Calculated properties

Formula  Symmetry  Functional  Result
CrO<sub>10</sub>Pa<sub>4</sub>  No. 2  r²SCAN  number of electrons in occupied 2p states per O atom 4.6; occupied O 2p band center relative to the Fermi level -5.75 eV
GeInLa<sub>4</sub>  No. 15  r²SCAN  number of electrons in occupied 5p states per In atom 2.2; occupied In 5p band center relative to the Fermi level -1.14 eV; number of electrons in occupied 4s states per Ge atom 1.4; occupied Ge 4s band center relative to the Fermi level -8.05 eV; number of electrons in occupied 4p states per Ge atom 2.8; occupied Ge 4p band center relative to the Fermi level -1.98 eV
Ge<sub>2</sub>LaPt<sub>3</sub>  No. 12  r²SCAN  number of electrons in occupied 4s states per Ge atom 1.4; occupied Ge 4s band center relative to the Fermi level -9.42 eV; number of electrons in occupied 4p states per Ge atom 2.8; occupied Ge 4p band center relative to the Fermi level -4.12 eV
C<sub>3</sub>Si<sub>3</sub>Ta<sub>2</sub>V<sub>4</sub>  No. 15  r²SCAN  number of electrons in occupied 2p states per C atom 3.3; occupied C 2p band center relative to the Fermi level -4.90 eV
LaIrSiN  P4/nmm  r²SCAN  number of electrons in occupied 5d states per La atom 1.7; occupied La 5d band center relative to the Fermi level -3.38 eV; number of electrons in occupied 4f states per La atom 0.2; occupied La 4f band center relative to the Fermi level -2.61 eV; number of electrons in occupied 5d states per Ir atom 8.1; occupied Ir 5d band center relative to the Fermi level -3.59 eV
Co<sub>6</sub>Ti<sub>5</sub>Zr  No. 65  r²SCAN  number of electrons in occupied 4d states per Zr atom 3.3; occupied Zr 4d band center relative to the Fermi level -2.71 eV; number of electrons in occupied 3d states per Ti atom 2.9; occupied Ti 3d band center relative to the Fermi level -2.29 eV; number of electrons in occupied 3d states per Co atom 7.8; occupied Co 3d band center relative to the Fermi level -2.62 eV
B19 MoPt  -  r²SCAN  number of electrons in occupied 4d states per Mo atom 5.2; occupied Mo 4d band center relative to the Fermi level -2.89 eV; number of electrons in occupied 5d states per Pt atom 8.8; occupied Pt 5d band center relative to the Fermi level -4.50 eV
La5SiTe4  I4/m  r2SCAN+rVV10  number of electrons in occupied 5d states per La atom 2.1; number of electrons in occupied 4f states per La atom 0.2; occupied La 4f band center relative to the Fermi level -2.08 eV; number of electrons in occupied 3p states per Si atom 3.0; occupied Si 3p band center relative to the Fermi level -1.60 eV; number of electrons in occupied 5s states per Te atom 1.6